Simulation summary

Formula & Space group & Theory & Remark & Result \\
\hline
Sn$_2$CoPdAg$_4$ & Pm, monoclinic & PBE & doubtful: it relaxed to a cell whose proportions differ from the given one's by over 8% & unit cell volume (Z = 1) 144.2 Å³ \\
D024 Pd$_3$Hf & - & PET-OMAD-S (machine-learned potential) & - & unit cell volume 247.6 Å³; number of formula units Z 4; volume per atom 15.48 Å³ \\
SnZrHf & I4mm, tetragonal & PBEsol & - & unit cell volume (6 atoms) 128.9 Å³ \\
FePt3Ni4 & Immm & PET-OMat-S (machine-learned potential) & - & unit cell volume 202.7 Å³; number of atoms in the cell 16 \\
Hf$_2$CN$_4$ & P$\bar{3}$m1, trigonal & BEEF-vdW & - & unit cell volume (7 atoms) 87.36 Å³ \\
monoclinic ZrO2 & P21/c & PBE & - & unit cell volume 144.3 Å³; number of atoms in the cell 12 \\
In$_8$CuMo$_2$ & P4/mmm, tetragonal & r2SCAN & - & unit cell volume 259.3 Å³; number of formula units Z 1 \\
NaFe5O8 & P4332 & r2SCAN+U & - & unit cell volume (Z = 4) 604.2 Å³ \\